{"compound": "HgMn4Br8", "space_group": "R-3m", "method": "r²SCAN+U+rVV10", "ΘCW [K]": 9.2}
{"compound": "Li3Mg2OsO6", "space_group": "C2/m", "method": "r²SCAN", "ΘCW [K]": -110}